First-principles data

V3Mn2Al3 (Immm, No. 71) by r2SCAN => logarithmic derivative of the magnetic moment with respect to volume 1.48, K 109 GPa